Calculated properties

When V<sub>3</sub>Co<sub>2</sub>SiN (Fd-3m, No. 227) is calculated with r²SCAN, the volume of the conventional unit cell (112 atoms) is 1198 Å³.

When Bi<sub>3</sub>SbTe<sub>6</sub> (R3m, No. 160) is calculated with PBE+D3(BJ), the volume of the conventional unit cell (hexagonal axes, 30 atoms) is 992.3 Å³.

We ran r2SCAN+rVV10 on Sr<sub>6</sub>IrO (P-31m, No. 162) and found that its volume of the conventional unit cell is 315.8 Å³ and its number of formula units Z is 1.

We ran r2SCAN+rVV10 on Cs₂NaBiBr₆ (I4/m) and found that its volume of the conventional unit cell (Z = 2) is 724.4 Å³.

When Cs<sub>3</sub>ScBr<sub>6</sub> (Fm-3m, No. 225) is calculated with GGA-PBEsol, the volume of the conventional unit cell is 1676 Å³ and the number of atoms in the cell is 40.

We ran optB88-vdW on SiGe (Cm) and found that its volume of the conventional unit cell is 265.9 Å³ and its number of formula units Z is 6.

We ran GFN1-xTB (tight binding) on ordered WS<sub>1.25</sub>Se<sub>0.75</sub> (P3m1, No. 156) and found that its volume of the conventional unit cell is 212.3 Å³ and its number of atoms in the cell is 12.

We ran GGA-PBEsol on Nb<sub>7</sub>Ge (Pm-3, No. 200) and found that its volume of the conventional unit cell is 138.1 Å³ and its number of atoms in the cell is 8.

We ran r²SCAN on Tb<sub>2</sub>Cu(SO<sub>4</sub>)<sub>2</sub>(OH)<sub>4</sub> (P2<sub>1</sub>/c, No. 14) and found that its volume of the conventional unit cell is 443.5 Å³ and its number of atoms in the cell is 42.

When Cu<sub>2</sub>ZnMo<sub>2</sub>O<sub>8</sub> (R3, No. 146) is calculated with r²SCAN, the volume of the conventional unit cell (hexagonal axes, Z = 9) is 1704 Å³.

When Bi<sub>2</sub>Se<sub>2</sub>Te (Immm, No. 71) is calculated with GGA-PBEsol, the volume of the conventional unit cell is 333.1 Å³ and the number of formula units Z is 2.

When K6SrSi4O12 (C2/m) is calculated with r²SCAN, the volume of the conventional unit cell is 1497 Å³ and the number of atoms in the cell is 92.